First-principles data

Formula & Space group & Theory & Remark & Result \\
\hline
MgHg2CdTe4 & I-4, #82 & SCAN & doubtful: it includes the strain energy of another functional's geometry & formation energy -0.44 eV per atom \\
Sr3Se2S & Cc, #9 & HSE06 hybrid DFT & - & computed band gap 3.70 eV \\